Simulation summary

orthorhombic hafnium aluminum boride (Hf2AlB2) [Cmmm] by r2SCAN -> electronic density of states N(EF) with SO coupling 0.26 per eV per atom, cohesive energy with SOC 6.36 eV/atom
TaCrIr6 [P4/mmm] by PBEsol -> volume per atom 14.1 Å³/atom